DFT-PBE run on Cu2PBr (R3m) finished: conventional cell volume (hexagonal axes) = 242.2 Å³, number of formula units Z = 3
PET-OMat-S (machine-learned potential) run on Ta3W2Nb3 (Imm2) finished: unit cell volume = 282.6 Å³, number of formula units Z = 2
DFT-r2SCAN run on monoclinic Tl₂TeO₃ (P2₁/c) finished: conventional cell volume (Z = 4) = 513.4 Å³
DFT-PBEsol run on tetragonal GeP finished: unit cell volume = 69.83 Å³, number of formula units Z = 2
DFT-r2SCAN run on monoclinic La₂CaPo₄ (P2/m) finished: unit-cell volume = 286.2 Å³, number of formula units Z = 1
DFT-r2SCAN run on orthorhombic TaRb₂F₇ (Pmmn) finished: conventional cell volume = 364.2 Å³, number of formula units Z = 2
PET-MAD-S 1.6 (machine-learned potential) run on rhombohedral CoPdOSe (R3m) finished: volume of the conventional unit cell (hexagonal axes) = 165.7 Å³, number of atoms in the cell = 12
DFT-HSE06 run on orthorhombic PdNi₅Ge₃ (Amm2) (remark: doubtful: it relaxed to a cell whose proportions differ from the given one's by over 8%) finished: volume of the unit cell (Z = 2) = 221.5 Å³
DFT-HSE06 run on trigonal Al₈P₄As₃Sb (P3m1) finished: volume of the unit cell = 357.6 Å³, number of formula units Z = 1, volume per atom = 22.35 Å³
DFT-PBEsol run on cubic Y₃GeN (Pm3̄m) finished: unit cell volume (5 atoms) = 101.4 Å³
PBE+U run on Mn5Si3O12 (Ia-3d) finished: conventional cell volume = 1728 Å³, number of atoms in the cell = 160
DFT-PBEsol run on MnP-type IrSi (Pnma) finished: unit cell volume = 112.0 Å³, number of atoms in the cell = 8
DFT-PBEsol run on Pu2C3-type Lu₂C₃ finished: unit cell volume = 493.6 Å³, number of atoms in the cell = 40
optPBE-vdW run on rhombohedral Cd₂SrTeO₆ (R3̄) finished: unit cell volume (hexagonal axes) = 435.9 Å³, number of formula units Z = 3
DFT-PBE run on rhombohedral MgK₄Sb₂ (R3̄m) finished: unit cell volume (hexagonal axes) = 975.7 Å³, number of formula units Z = 3
DFT-PBEsol run on tetragonal Mo₅NbTi₄ (P4/mmm) finished: unit cell volume = 154.8 Å³, number of formula units Z = 1
DFT-r2SCAN run on Sc3AuIn2 (P4/mmm) finished: cell volume = 128.7 Å³, number of formula units Z = 1, volume per atom = 21.45 Å³
r²SCAN+rVV10 run on trigonal Rb₃HCl₂ (P3̄m1) finished: unit cell volume (6 atoms) = 194.1 Å³, volume per atom = 32.35 Å³
DFT-HSE06 run on tetragonal Sc₄PS₄ (I4/m) finished: unit-cell volume = 354.4 Å³, number of atoms in the cell = 18
vdW-DF-C09 run on monoclinic Sr₂SI₂ (C2/m) finished: conventional cell volume (Z = 2) = 356.3 Å³
DFT-r2SCAN run on orthorhombic Ga₈Pd₃Ca₃ (Immm) finished: unit cell volume = 520.8 Å³, number of atoms in the cell = 28, volume per atom = 18.60 Å³
r²SCANh run on monoclinic Ta₃BiLu₁₂O₂₈ (P2) finished: volume of the unit cell (44 atoms) = 563.6 Å³
PET-OMat-S (machine-learned potential) run on trigonal Ga₃NPAs (P3m1) finished: volume of the conventional unit cell = 111.8 Å³, number of formula units Z = 1
rev-vdW-DF2 run on trigonal GaBNP (P3m1) finished: unit-cell volume (Z = 1) = 47.54 Å³